Task: estimate the r2SCAN meta-GGA result for MgCaSe2 in R-3m.
Answer: averaged LO-phonon energy E_LO 36 meV

Q: What does r2SCAN meta-GGA give for ScY3S6 in P21/m?
A: The average on-site harmonic force constant for yttrium is 131 N/m, the average on-site harmonic force constant for scandium is 125 N/m and the average on-site harmonic force constant for sulfur is 112 N/m.

Q: What does r2SCAN meta-GGA give for InBiTeO6 in P312?
A: The G is 55 GPa and the Young's modulus E is 145 GPa.

Q: What does r2SCAN meta-GGA give for the sulfur 2p core state in AlScSr2S5 in Cmc21 (reference: 2H-TaS2, in space group 194)?
A: The core-level binding energy referenced to the VBM is 160.18 eV, the BE shift is -0.63 eV, the core-level shift excluding final-state screening is -1.55 eV and the final-state contribution to the core-level shift is 0.92 eV.

Task: estimate the r2SCAN meta-GGA result for BeNaSb in P63/mmc.
Answer: isochoric specific heat capacity (298 K) 0.428 kJ/(kg K)

Q: What does r2SCAN meta-GGA give for PdZrGe in Pnma?
A: The √⟨u_a²⟩ of Ge at 298 K is 0.069 Å, the rms vibrational amplitude of Ge in the b direction at 298 K is 0.065 Å and the root mean square atomic displacement (Ge, ∥ c, 298 K) is 0.069 Å.

Task: estimate the r2SCAN+rVV10 result for C15H16IN3O5 in P-1.
Answer: ΔH_f -0.22 eV atom⁻¹

Task: estimate the r2SCAN+rVV10 result for AmCuCl6 in C2/m.
Answer: net magnetic moment μ 0.50 μ_B/atom

Q: What does r2SCAN meta-GGA give for Sc4GeTe3 in I4/mmm?
A: The nearest-neighbour bond length d(Sc–Ge) is 2.64 Å and the nearest-neighbour bond length d(Sc–Te) is 2.89 Å.

Task: estimate the r2SCAN meta-GGA result for a (001)-oriented HfSe2O6 surface in P21/c (terminated by Se (out of SeO), with O, O (out of SeO) and O beneath, from the bulk band edges).
Answer: CBM depth below vacuum 2.23 eV

Q: What does r2SCAN meta-GGA give for RuHg6Ag16LiSi8O32 in P1?
A: The theoretical band gap E_g is 0.49 eV.

Task: estimate the r2SCAN meta-GGA result for Ba2PdAg in P4/mmm.
Answer: ΔH_f -0.39 eV atom⁻¹

Task: estimate the r2SCAN + spin-orbit coupling result for C10H20MgO12 in P-1.
Answer: r2SCAN gap with SOC 3.40 eV

Q: What does r2SCAN meta-GGA give for In5Ru6Nb in Cmmm?
A: The N_4d(E_F) of Nb in states/(eV·Nb atom) is 0.28, the N_4d(E_F) of Ru in states/(eV·Ru atom) is 0.99, the N_5s(E_F) of In in states/(eV·In atom) is 0.016 and the N_5p(E_F) of In in states/(eV·In atom) is 0.15.

Q: What does r2SCAN meta-GGA give for CeK2O3 in C2/m?
A: The nearest-neighbour bond length d(Ce–O) is 2.28 Å and the nearest-neighbour bond length d(K–O) is 2.61 Å.

Q: What does r2SCAN+rVV10 give for La2SbO5 in P-1?
A: The ρ is 6.37 g/cc, the energy above the lowest-energy combination of other phases is 76 meV atom⁻¹ and the cohesive energy is 6.17 eV atom⁻¹.